Calculated properties

CsK2VF6 in P21/c by r2SCAN+U → electric field gradient V_zz at Cs -13.0 ×10²¹ V/m², quadrupole asymmetry parameter for cesium 0.64, unsigned quadrupole coupling constant (QCC) of Cs 1.08 MHz, highest nuclear quadrupole resonance frequency of cesium 0.221 MHz, electric field gradient V_zz at K 1.79 ×10²¹ V/m², quadrupole asymmetry parameter for potassium 0.93
CeYP2 in R-3m by r2SCAN → number of electrons in occupied 5d states per Ce atom 2.1, number of electrons in occupied 4f states per Ce atom 1.1, normalized first moment of the occupied Ce 4f projected density of states about E_F -0.37 eV, number of electrons in occupied 4d states per Y atom 1.9, number of electrons in occupied 3p states per P atom 3.9, normalized first moment of the occupied P 3p projected density of states about E_F -2.33 eV
Ag2CuSnS4 in I-4 by r2SCAN → heat of formation -0.31 eV per atom
A15 Cr3Ge, Ru in dilute solid solution by r2SCAN (remark: it replaces Cr) → solution energy E_sol at solute saturation 0.50 eV, ΔV on adding the solute 7.2 Å³ per solute atom